Calculated properties

With PBEsol, we obtain for Mg2HgC3N6 (C2/m) (remark: without LO-TO splitting) a highest phonon wavenumber at q = 0 (without LO–TO splitting) of 2076 cm-1.
Calculations on WIr$_{4}$ (I4/m, no. 87) with r²SCAN yield a volume per atom of 15 Å³ per atom.
With rVV10, we obtain for GeSb$_{2}$Te$_{4}$ (R3m, no. 160) a minimum optical phonon frequency ω$_{min}$ at the Γ point (imaginary modes negative) of 31.89 cm-1.
With HSE06, we obtain for p-type conduction in La$_{4}$Ga$_{2}$O$_{9}$ (P2$_{1}$/c, no. 14) (remark: The holes are so heavy that they may hop rather than move in bands, which the calculation assumes) a thermopower at 600 K for a doping level of 1e+18 cm⁻³ of 817 μV/K, a thermopower at 600 K for a doping level of 1e+19 cm⁻³ of 619 μV/K, a thermopower at 600 K for a doping level of 1e+20 cm⁻³ of 421 μV/K and a thermopower at 600 K for a doping level of 1e+21 cm⁻³ of 223 μV/K.